formula; space group; method; result
Zr₂Ta₄Ga₃C₃; No. 15; r2SCAN; "Fermi-level DOS projected onto Zr 4d orbitals (per eV per Zr atom) 0.39; Fermi-level DOS projected onto Ta 5d orbitals (per eV per Ta atom) 0.45; Fermi-level DOS projected onto Ga 4s orbitals (per eV per Ga atom) 0.017; Fermi-level DOS projected onto Ga 4p orbitals (per eV per Ga atom) 0.14; Fermi-level DOS projected onto C 2p orbitals (per eV per C atom) 0.059"
Ta2NiS4; P-3m1; r2SCAN+rVV10; "Fermi-level DOS projected onto Ni 3d orbitals (per eV per Ni atom) 0.40; Fermi-level DOS projected onto Ta 5d orbitals (per eV per Ta atom) 0.28; Fermi-level DOS projected onto S 3p orbitals (per eV per S atom) 0.060"